Calculated properties

We ran r2SCAN shifted to the HSE06 gap on lanthanum dimolybdate (P1) and found that its refractive index at 589 nm for light polarized at 18° to b is 2.13, its 589 nm refractive index for polarization 23° off the c-axis is 2.22 and its refractive index n at 23° from [100] (λ = 589 nm) is 2.24.

When SnAl2Se4 (Cccm) is calculated with r2SCAN+rVV10, the dNN(Al–Se) is 2.38 Å and the dNN(Sn–Se) is 3.16 Å.

When Sn2Pb2MgTe5 (R3m) is calculated with PBEsol, the volume is 31 Å³ per atom.

When vanadium at the bismuth position in Bi2Se2S (R3m) (site 3a at 0 0 0.2) is calculated with r2SCAN+rVV10 with HSE06 band edges, the E(2+/1+) - E_VBM is 0.45 eV, the E_CBM - E(2+/1+) is 0.66 eV, the E(1+/0) - E_VBM is 0.47 eV, the E_CBM - E(1+/0) is 0.64 eV, the E(0/1-) - E_VBM is 0.93 eV and the E_CBM - E(0/1-) is 0.18 eV.

When Al8Cu4YSi (I4/mmm) is calculated with r²SCAN, the lightness (L*) is 75, the CIELAB a* (+ red, − green) is 1, the colour coordinate b* is -8 and the chroma (C*ab) is 8.

We ran r²SCAN on the (001) surface of K2Ta2MoTeO12 (C2) (remark: may be polar) and found that its E_surf is 1.0 J m⁻².

We ran r²SCAN on Sn4PbZnSe6 (C2/m) and found that its ΔHf is -0.5 eV per atom.

We ran r²SCAN on the Ga4Sr2Ba(001) surface (Immm) (outermost layer Sr, subsurface Ga) and found that its work function is 2.5 eV.